DFT results

According to r2SCAN+U+rVV10, diaboleite (Pb2CuO4H4Cl2) has an E$_{form}$ of -1.19 eV/atom. At the DFT-r2SCAN level, HfTaNi4 (Imma) shows a real relative permittivity (n² − k²) at 633 nm of 12 and an ε$_{2}$ at 633 nm of 13.